Q: What does r2SCAN+rVV10 give for triclinic C18H20MnN4O8 (P-1)?
A: The V_zz(Mn) is 1.20 ×10²¹ V/m², the asymmetry parameter η of the Mn EFG tensor is 0.69, the Mn quadrupolar coupling constant C_Q (absolute value) is 9.61 MHz and the maximum manganese nuclear quadrupole resonance (NQR) frequency is 2.68 MHz.

Q: What does r2SCAN+U+rVV10 give for monoclinic TiAuF6 (C2/m)?
A: The V_zz(Ti) is -8.20 ×10²¹ V/m², the asymmetry parameter η of the Ti EFG tensor is 0.01, the Ti quadrupolar coupling constant C_Q (absolute value) is 49.0 MHz and the maximum titanium nuclear quadrupole resonance (NQR) frequency is 10.5 MHz.

Q: What does r2SCAN give for rhombohedral Al4Pd3Ir (R3)?
A: The V_zz(Pd) is 4.25 ×10²¹ V/m², the asymmetry parameter η of the Pd EFG tensor is 0.19, the Pd quadrupolar coupling constant C_Q (absolute value) is 67.8 MHz and the maximum palladium nuclear quadrupole resonance (NQR) frequency is 20.2 MHz.

Q: What does r2SCAN give for hexagonal CuPdIrMg3Y3 (P-6)?
A: The V_zz(Y) is 4.49 ×10²¹ V/m², the asymmetry parameter η of the Y EFG tensor is 0.60, the V_zz(Mg) is -0.55 ×10²¹ V/m², the asymmetry parameter η of the Mg EFG tensor is 0.43, the Mg quadrupolar coupling constant C_Q (absolute value) is 2.65 MHz and the maximum magnesium nuclear quadrupole resonance (NQR) frequency is 0.767 MHz.

Q: What does r2SCAN give for monoclinic Ir5Ni (Cm)?
A: The V_zz(Ni) is -1.89 ×10²¹ V/m², the asymmetry parameter η of the Ni EFG tensor is 0.68, the Ni quadrupolar coupling constant C_Q (absolute value) is 7.41 MHz and the maximum nickel nuclear quadrupole resonance (NQR) frequency is 3.98 MHz.

Q: What does r2SCAN give for tetragonal AgY2La (P4mm)?
A: The V_zz(La) is -2.46 ×10²¹ V/m², the asymmetry parameter η of the La EFG tensor is 0.00, the La quadrupolar coupling constant C_Q (absolute value) is 12.2 MHz, the maximum lanthanum nuclear quadrupole resonance (NQR) frequency is 2.62 MHz, the V_zz(Ag) is -5.89 ×10²¹ V/m² and the asymmetry parameter η of the Ag EFG tensor is 0.00.

Q: What does r2SCAN+rVV10 give for monoclinic C14H12Cl2N2 (P21/c)?
A: The V_zz(N) is -10.7 ×10²¹ V/m², the asymmetry parameter η of the N EFG tensor is 0.27, the N quadrupolar coupling constant C_Q (absolute value) is 5.28 MHz, the maximum nitrogen nuclear quadrupole resonance (NQR) frequency is 4.31 MHz, the V_zz(Cl) is 35.6 ×10²¹ V/m² and the asymmetry parameter η of the Cl EFG tensor is 0.15.

Task: estimate the r2SCAN result for monoclinic calcium hexafluoroplatinate (C2/m).
Answer: V_zz(Ca) 0.51 ×10²¹ V/m², asymmetry parameter η of the Ca EFG tensor 0.30, Ca quadrupolar coupling constant C_Q (absolute value) 0.503 MHz and maximum calcium nuclear quadrupole resonance (NQR) frequency 0.107 MHz